GGA-PBEsol gives Pd5HgP (palladium mercury phosphide) (space group #123) a phonon-limited resistivity at 300 K along the best direction of 10.36 μΩ cm, a ratio of the highest to the lowest resistivity by direction of 1.03, a phonon-limited resistivity at 77 K by Ziman's formula of 1.81 μΩ cm, a rise of the phonon-limited resistivity with temperature at 300 K of 0.36 % per K, a Drude lifetime of the electrons at 300 K of 20.3 fs and a plasma energy in PBEsol of 4.80 eV.